crystal, symmetry, case, functional, remark, highest phonon wavenumber at q = 0 (without LO–TO splitting) [cm⁻¹]
orthorhombic C2 Ge2 Pb3 Sn1, Pmm2, (001) plane strained biaxially by -0.8%, DFT-PBEsol, without LO-TO splitting, 482